Computed values

According to r²SCAN+rVV10, TaO$_{2}$ (100) [P4$_{2}$/mnm]/Mg$_{2}$Sn (111) [Fm$\bar{3}$m] has a shortest distance across of 1.96 Å and an interface dipole of 1.73 eV.

At the r²SCAN+rVV10 level, Au (111) [Fm$\bar{3}$m]/KLuS$_{2}$ (0001) [R$\bar{3}$m] shows a shortest distance across of 3.31 Å and an interface dipole of 3.33 eV.

According to r²SCAN+rVV10, NbN (100) [Fm$\bar{3}$m]/K$_{2}$O (111) [Fm$\bar{3}$m] has a shortest distance across of 3.04 Å and an interface dipole of 1.20 eV.

According to r²SCAN+rVV10, V$_{2}$AlC (0001) [P6$_{3}$/mmc]/Bi$_{2}$GeTe$_{4}$ (0001) [R$\bar{3}$m] has a shortest distance across of 2.59 Å.

At the r²SCAN+rVV10 level, Al (111) [Fm$\bar{3}$m]/ZrGeO$_{4}$ (001) [I4$_{1}$/a] shows a shortest distance across of 1.87 Å and an interface dipole of 0.295 eV.

According to r²SCAN+rVV10, Al (111) [Fm$\bar{3}$m]/InS (101) [Pnnm] has a shortest distance across of 2.36 Å and an interface dipole of -0.44 eV.

At the r²SCAN+rVV10 level, Au (100) [Fm$\bar{3}$m]/CoCr$_{2}$O$_{4}$ (100) [Fd$\bar{3}$m] shows a shortest distance across of 2.21 Å and an interface dipole of -0.153 eV.

At the r²SCAN+rVV10 level, ZrIr$_{3}$ (110) [Pm$\bar{3}$m]/Sr$_{2}$In$_{2}$O$_{5}$ (100) [Ima2] shows a shortest distance across of 1.92 Å.

At the r²SCAN+rVV10 level, I4/mmm La2BiO2(101) on Fm-3m PbSe(110) shows a shortest distance across of 2.37 Å.

According to r²SCAN+rVV10, Pnma NiGe(001) on P2/c GdTaO4(001), fit 2 has a shortest distance across of 1.94 Å and an interface dipole of 0.709 eV.

According to r²SCAN+rVV10, Pm-3m LuPd(110) on P-4m2 AlInAs2(112) [zincblende (110)] has a shortest distance across of 2.59 Å and an interface dipole of -0.85 eV.

At the r²SCAN+rVV10 level, HoHg (110) [Pm$\bar{3}$m]/TlBiS$_{2}$ (10$\bar{1}$4) [R$\bar{3}$m] shows a shortest distance across of 2.56 Å.

At the r²SCAN+rVV10 level, Li (100) [Im$\bar{3}$m]/Ge$_{2}$As$_{2}$Te$_{5}$ (0001) [P$\bar{3}$m1] shows a shortest distance across of 2.55 Å and an interface dipole of -1.34 eV.

At the r²SCAN+rVV10 level, TaSb$_{2}$ (20$\bar{1}$) [C2/m]/Dy$_{2}$O$_{3}$ (110) [Ia$\bar{3}$] shows a shortest distance across of 2.09 Å and an interface dipole of 1.97 eV.

At the r²SCAN+rVV10 level, RuAl (100) [Pm$\bar{3}$m]/AlGaN$_{2}$ (010) [Pmc2$_{1}$] [wurtzite (10-10)] shows a shortest distance across of 2.04 Å and an interface dipole of -0.18 eV.

At the r²SCAN+rVV10 level, Pd (111) [Fm$\bar{3}$m]/SnO$_{2}$ (101) [P4$_{2}$/mnm], lattice match 2 shows a shortest distance across of 2.04 Å and an interface dipole of -0.995 eV.